* HfRh5Zn2 (space group I4/mmm): DFT (r2SCAN) Zn quadrupolar coupling magnitude 1.98 MHz, highest-frequency Zn NQR line 0.593 MHz